Within hybrid DFT (HSE06), Fe2 O5 Sr3 (Immm, orthorhombic) (remark: other calculations of this phase find no net moment) is found to have a total magnetic moment of 8.00 μB per formula unit.
As2 Ni1 O6 (P-31m, trigonal) was studied in HSE03 (remark: other calculations of this phase find no net moment), where its total magnetic moment equals 2.00 μB per formula unit.
Co3 Ge1 Mn2 (P-3m1, trigonal) was studied in DFT (r2SCAN), where its total magnetic moment equals 9.02 μB per formula unit.
Within DFT (r2SCAN), Co1 Rh2 Se4 (Fd-3m, cubic) is found to have a total magnetic moment of 0.00 μB per formula unit.
Within DFT (r2SCAN), Pd1 Tc2 Ti3 (P4/mmm, tetragonal) is found to have a total magnetic moment of 0.00 μB per formula unit.
Au3 Ti2 (Cmcm, orthorhombic) was studied in vdW-DF (remark: another spin order may be lower), where its total magnetic moment equals 1.71 μB per formula unit.
Within SOGGA, Fe1 Mg2 Rh4 Zr1 (P4/mmm, tetragonal) is found to have a total magnetic moment of 4.27 μB per formula unit.
Within DFT (r2SCAN), Ga1 Mg2 Pt1 (Fm-3m, cubic) is found to have a total magnetic moment of 0.00 μB per formula unit.
Na1 S2 Sn1 (R-3m, rhombohedral) was studied in r2SCAN+rVV10, where its total magnetic moment equals 0.00 μB per formula unit.
Within r2SCAN+D4, As4 H6 N2 S4 (P1, triclinic) is found to have a total magnetic moment of 0.00 μB per formula unit.
MoCoPd3P5 (P1) was studied in r2SCAN+rVV10, where its total magnetic moment equals 0.00 μB per formula unit.
Within AM05, Au2 Cu1 V1 (I-4m2, tetragonal) (remark: not the ground state) is found to have a total magnetic moment of 2.03 μB per formula unit.
Within r2SCAN+U, Ce1 O6 U2 (P-3m1, trigonal) is found to have a total magnetic moment of 4.00 μB per formula unit.
alpha-YAl3 was studied in DFT (PBE), where its total magnetic moment equals 0.00 μB per formula unit.
Mo2Mn3Fe (R-3m) was studied in DFT (PBEsol), where its total magnetic moment equals 0.22 μB per formula unit.
Within DFT (PBEsol), Re2C (P63/mmc) is found to have a total magnetic moment of 0.00 μB per formula unit.
LiCu2SbS4 (I-42m) was studied in DFT (r2SCAN), where its total magnetic moment equals 0.00 μB per formula unit.
Within MS-B86bl, Co3 Cu2 Ni2 (R3m, rhombohedral) (remark: another spin order may be lower) is found to have a total magnetic moment of 6.59 μB per formula unit.
Cl2 H5 Si2 (P1, triclinic) was studied in r2SCAN+D4, where its total magnetic moment equals 0.00 μB per formula unit.
Within DFT (r2SCAN), Na1 Tl3 (P6_3/mmc, hexagonal) is found to have a total magnetic moment of 0.00 μB per formula unit.
SmOCl (P4/nmm) was studied in PBE+U (remark: other calculations of this phase find no net moment), where its total magnetic moment equals 5.00 μB per formula unit.
Within DFT (r2SCAN), Ca3 Ge1 Zn5 (C2/m, monoclinic) is found to have a total magnetic moment of 0.00 μB per formula unit.
Within DFT (r2SCAN), Rb6 Sn6 Tl6 Zn1 (R-3, rhombohedral) is found to have a total magnetic moment of 0.00 μB per formula unit.
Within r2SCAN+rVV10, In5Bi2Te (I4/mcm) is found to have a total magnetic moment of 0.00 μB per formula unit.